Computed values

* Y4AlTeSe2 (space group P2/m): r2SCAN+rVV10 dNN(Y–Se) 2.87 Å, dNN(Y–Al) 2.91 Å, dNN(Y–Te) 3.04 Å
* monoclinic Sr2HgBiAs (space group P21/m): r2SCAN+rVV10 dNN(Hg–As) 2.55 Å, dNN(Hg–Bi) 2.89 Å, dNN(Sr–As) 3.00 Å
* orthorhombic CoP3O9 (space group P212121): r2SCAN+U dNN(P–O) 1.48 Å, dNN(Co–O) 1.92 Å
* orthorhombic Sc6Ni2Te (space group Immm): DFT-r2SCAN nearest-neighbour spacing d(Ni–Ni) 2.48 Å, dNN(Sc–Ni) 2.48 Å, dNN(Sc–Te) 2.89 Å
* rhombohedral KRuO3 (space group R-3): DFT-r2SCAN dNN(Ru–O) 1.95 Å, dNN(K–O) 2.55 Å
* orthorhombic LaCu3Zn2 (space group Cmcm): DFT-r2SCAN nearest-neighbour spacing d(Cu–Cu) 2.43 Å, dNN(Cu–Zn) 2.47 Å, dNN(La–Cu) 3.10 Å
* orthorhombic Y2PtCu (space group Pmc21): DFT-r2SCAN dNN(Pt–Cu) 2.72 Å, dNN(Y–Pt) 2.91 Å, dNN(Y–Cu) 2.93 Å
* Y2CuIn3 (space group Cm): DFT-r2SCAN dNN(Cu–In) 2.63 Å, dNN(Y–Cu) 3.19 Å, dNN(Y–In) 3.19 Å
* tetragonal NbZn (space group P4/mmm): DFT-r2SCAN dNN(Nb–Zn) 2.81 Å
* Ni2Pd (space group Fd-3m): DFT-r2SCAN nearest-neighbour spacing d(Ni–Ni) 2.34 Å, dNN(Ni–Pd) 2.75 Å
* orthorhombic LaMg7Ni5 (space group Imm2): DFT-r2SCAN nearest-neighbour spacing d(Ni–Ni) 2.57 Å, dNN(Mg–Ni) 2.59 Å, nearest-neighbour spacing d(Mg–Mg) 2.76 Å, dNN(La–Mg) 2.91 Å
* ZrVAl6 (space group P4/mmm): DFT-r2SCAN nearest-neighbour spacing d(Al–Al) 2.72 Å, dNN(V–Al) 2.72 Å, dNN(Zr–Al) 2.72 Å